## Sc8IrSn2 [C2/m]
DFT (r2SCAN) results
energy of formation: -0.53 eV/atom

## Sr3CuZn3 [C2/m]
DFT (r2SCAN) results
energy of formation: -0.17 eV/atom

## LaMgAu4Ga2 [R-3m]
DFT (r2SCAN) results
energy of formation: -0.57 eV/atom

## Na2GaRhSe4 [P2/m]
hybrid DFT (HSE06) results
energy of formation: -0.89 eV/atom

## Sr7CrTa4V4O24 [Pc]
r2SCAN+U results
energy of formation: -3.13 eV/atom

## Zr2PbAsTe2 [P-4m2]
DFT-LDA results
energy of formation: -0.76 eV/atom

## Ni2CrSnO6 [R3]
r2SCAN+U results
energy of formation: -1.64 eV/atom

## alpha-AgVO3 [C2/c]
DFT (r2SCAN) results
energy of formation: -1.85 eV/atom

## OsOF4 [P212121]
r2SCAN+rVV10 results
energy of formation: -1.72 eV/atom

## In3BiSSeTe4 [Cm]
PET-MAD-S 1.6 (machine-learned potential) results
remark: doubtful: it includes the strain energy of another functional's geometry
energy of formation: -0.43 eV/atom

## Cs3PbF6 [P21/c]
DFT (r2SCAN) results
energy of formation: -2.69 eV/atom

## monoclinic BaBiO3 [C2/m]
DFT (r2SCAN) results
energy of formation: -2.03 eV/atom

## C8H18P2O4 [C2/m]
r2SCAN+rVV10 results
remark: doubtful: the cell isn't fully relaxed
energy of formation: -0.40 eV/atom

## CuMnHfSe4 [Imma]
DFT (r2SCAN) results
energy of formation: -0.97 eV/atom

## La8Ru3Ir2 [C2/m]
DFT (r2SCAN) results
energy of formation: -0.44 eV/atom

## BaOsCl6 [R-3m]
r2SCAN+rVV10 results
energy of formation: -1.54 eV/atom